{"compound": "Ge2Sc2Se5", "space_group": "R3m", "method": "TASK", "density of states within about 0.2 eV of the Fermi level [states/eV per atom]": 0.166}